Computed values

At the r²SCAN level, ScSr₂SbO₆ in No. 87 ((110) biaxial strain, ε = +1.6%) shows an energy relative to the unstrained cell of 6.915 meV/atom and a mean in-plane stress, positive in tension of 5.155 GPa.
At the r2SCAN with HSE06 band edges level, Cr on Mg's site in AgMgAsO4 in I-4 (remark: further charges may be stable) shows a unpaired electrons (charge +2) of 2, a unpaired electrons (charge +1) of 3 and a unpaired electrons (charge 0) of 4.